1. kesterite-type Ag₂ZnGeSe₄, Ge-on-Zn antisite: r2SCAN with HSE06 band edges (remark: further charges may be stable) (+2/0) charge transition level above the VBM 0.62 eV, (+2/0) charge transition level below the CBM 0.64 eV
2. hexagonal gallium mononitride, As–Sc complex (As_N–Sc_Ga): HSE06 hybrid DFT total magnetic moment in charge state +2 2 Bohr magnetons, total magnetic moment in charge state +1 1 Bohr magnetons, total magnetic moment in charge state 0 0 Bohr magnetons
3. PbLaAgTe₃ [P2₁/m, #11]: r2SCAN+rVV10 Vzz(Ag) 1.87 ×10²¹ V/m², silver electric field gradient (EFG) asymmetry parameter 0.48, Vzz(Pb) -11.8 ×10²¹ V/m², lead electric field gradient (EFG) asymmetry parameter 0.21, Vzz(La) -5.56 ×10²¹ V/m², lanthanum electric field gradient (EFG) asymmetry parameter 0.20
4. BaRh₂Si₉ [C2/c, #15], mobile electrons: r2SCAN + spin-orbit coupling (remark: The undoped crystal's own electrons and holes change the coefficient by 10 μV/K or more up to 10¹⁹ per cm³ at 300 K, up to 10²⁰ at 600 K and up to 10²⁰ at 900 K, and the second set's often at heavier doping and lower temperature too. Those values, of which some even have their sign reversed, hang on the gap, and on giving electrons and holes the same relaxation time. HSE06 gives these bands a gap of 0.33 eV) peak τ-scaled power factor σS²/τ at 300 K 6.0 ×10¹⁰ W/(m K² s), peak τ-scaled power factor σS²/τ at 600 K 12 ×10¹⁰ W/(m K² s), peak τ-scaled power factor σS²/τ at 900 K 16 ×10¹⁰ W/(m K² s)
5. Sm₂CoGa₈ [P4/mmm, #123]: r2SCAN meta-GGA Vzz(Co) -1.30 ×10²¹ V/m², cobalt electric field gradient (EFG) asymmetry parameter 0.00, Co quadrupolar coupling constant CQ (absolute value) 13.2 MHz, highest ν_NQR(Co) 2.83 MHz
6. Ca2Pd6Ge [P-3m1]: r2SCAN meta-GGA first-neighbor distance r(Pd–Ge) 2.44 Å, first-neighbor distance r(Ca–Pd) 2.95 Å
7. Tl₂PbSb [Pbcm, #57], (100) face: r2SCAN+rVV10 surface energy σ 0.4 J m⁻²
8. BaC₂O₄·2H₂O [P2₁/c, #14]: r2SCAN+rVV10 root-mean-square displacement of carbon atoms along a at 298 K 0.115 Å, C rms displacement from equilibrium along b, ⟨u_b²⟩^(1/2), at 298 K 0.101 Å, root-mean-square displacement of carbon along the c axis at 298 K 0.109 Å, root-mean-square displacement of oxygen atoms along a at 298 K 0.132 Å, O rms displacement from equilibrium along b, ⟨u_b²⟩^(1/2), at 298 K 0.123 Å, root-mean-square displacement of oxygen along the c axis at 298 K 0.144 Å